Simulation summary

Ba$_2$MgSbAs [Cmc2$_1$, #36]; r2SCAN and r2SCAN+rVV10 (remark: signs depend on the cell's orientation); linear electrooptic coefficient r23 (ionic term) 2.14 pm/V; linear electrooptic coefficient r42 (ionic term) 1.40 pm/V; linear electrooptic coefficient r33 (ionic term) -1.82 pm/V; linear electrooptic coefficient r13 (ionic term) 1.03 pm/V; linear electrooptic coefficient r51 (ionic term) 0.12 pm/V
Ag$_3$AuS$_2$ [R32, #155]; DFT (r2SCAN) (remark: signs depend on the cell's orientation); linear electrooptic coefficient r11 (ionic term) -7.69 pm/V; linear electrooptic coefficient r41 (ionic term) -1.09 pm/V
Zn$_2$SnSiN$_4$ [Pmn2$_1$, #31]; DFT (r2SCAN) (remark: signs depend on the cell's orientation); linear electrooptic coefficient r13 (ionic term) -0.63 pm/V; linear electrooptic coefficient r23 (ionic term) -0.58 pm/V; linear electrooptic coefficient r42 (ionic term) -0.24 pm/V; linear electrooptic coefficient r51 (ionic term) -0.17 pm/V; linear electrooptic coefficient r33 (ionic term) 0.60 pm/V
BiRhS [P2$_1$3, #198]; DFT (r2SCAN) (remark: signs depend on the cell's orientation); linear electrooptic coefficient r41 (ionic term) 0.29 pm/V
SrCaLaBiO$_6$ [Pc, #7]; DFT (r2SCAN) (remark: signs depend on the cell's orientation); linear electrooptic coefficient r13 (ionic term) 2.62 pm/V; linear electrooptic coefficient r23 (ionic term) -2.44 pm/V; linear electrooptic coefficient r11 (ionic term) 2.28 pm/V; linear electrooptic coefficient r31 (ionic term) -2.20 pm/V; linear electrooptic coefficient r42 (ionic term) -1.63 pm/V; linear electrooptic coefficient r51 (ionic term) 1.43 pm/V
Zn$_2$SiO$_4$ (zinc silicate) [I$\bar{4}$2m, #121]; DFT (r2SCAN) (remark: signs depend on the cell's orientation); linear electrooptic coefficient r41 (ionic term) 0.23 pm/V; linear electrooptic coefficient r63 (ionic term) -0.14 pm/V
Zn$_2$SnGeN$_4$ [I$\bar{4}$, #82]; DFT (r2SCAN) (remark: signs depend on the cell's orientation); linear electrooptic coefficient r51 (ionic term) 0.05 pm/V; linear electrooptic coefficient r13 (ionic term) -0.02 pm/V; linear electrooptic coefficient r63 (ionic term) -0.63 pm/V; linear electrooptic coefficient r41 (ionic term) -0.55 pm/V
BaZnOTe [P63mc]; r2SCAN and r2SCAN+rVV10 (remark: signs depend on the cell's orientation); linear electrooptic coefficient r33 (ionic term) 1.64 pm/V; linear electrooptic coefficient r51 (ionic term) 0.49 pm/V; linear electrooptic coefficient r13 (ionic term) 0.25 pm/V
Ba$_3$B$_6$O$_{11}$(OH)$_2$ [Pc, #7]; DFT (r2SCAN) (remark: signs depend on the cell's orientation); linear electrooptic coefficient r31 (ionic term) -0.52 pm/V; linear electrooptic coefficient r53 (ionic term) -0.52 pm/V; linear electrooptic coefficient r33 (ionic term) -0.39 pm/V; linear electrooptic coefficient r42 (ionic term) 0.45 pm/V; linear electrooptic coefficient r21 (ionic term) 0.31 pm/V; linear electrooptic coefficient r11 (ionic term) 0.00 pm/V
Pr$_4$O$_4$Se$_3$ [Amm2, #38]; DFT (r2SCAN) (remark: signs depend on the cell's orientation); linear electrooptic coefficient r51 (ionic term) 4.15 pm/V; linear electrooptic coefficient r13 (ionic term) 5.74 pm/V; linear electrooptic coefficient r33 (ionic term) 0.75 pm/V; linear electrooptic coefficient r23 (ionic term) -0.09 pm/V; linear electrooptic coefficient r42 (ionic term) 0.08 pm/V
Ag$_3$Mg$_2$SbO$_6$ [P3$_1$12, #151]; DFT (r2SCAN) (remark: signs depend on the cell's orientation); linear electrooptic coefficient r22 (ionic term) 0.00 pm/V; linear electrooptic coefficient r41 (ionic term) 0.00 pm/V
Hf$_3$GeO$_8$ [I$\bar{4}$2m, #121]; DFT (r2SCAN) (remark: signs depend on the cell's orientation); linear electrooptic coefficient r41 (ionic term) -0.99 pm/V; linear electrooptic coefficient r63 (ionic term) -0.60 pm/V